tetragonal Fe₂IrAl₃ (P4/mmm) | r²SCAN | average volume per atom 12.9 Å3/atom
tetragonal Mn₂MoGa (P4/mmm) | r²SCAN | average volume per atom 14.5 Å3/atom
tetragonal Zr₂Ir₅AlB₂ (P4/mbm) | r²SCAN | average volume per atom 13.7 Å3/atom
monoclinic La₅Rh₂Ge₅ (C2/m) | r²SCAN | average volume per atom 24.9 Å3/atom